According to BLYP, ScYS3 (R3c) has a volume of the conventional unit cell (hexagonal axes, Z = 6) of 723.2 Å³ and a volume per atom of 24.11 Å³.
At the HSE level, Cd3ZnS3Te (Pm) shows a unit cell volume of 210.1 Å³ and a number of atoms in the cell of 8.